According to BLYP, CrNi2Ag (space group P4/mmm) (under 10 GPa) has an electronic DOS in a window of about ±0.2 eV centered on the Fermi energy of 0.942 states/eV per atom and a ⟨v_F⟩ of 3.173 10⁵ m/s. At the r2SCAN with HSE06 band edges level, S vacancy in CuInSiS4 (space group I-4) shows a number of unpaired spins in charge state +2 of 0.00, a number of unpaired spins in charge state 0 of 0.00 and a number of unpaired spins in charge state -1 of 1.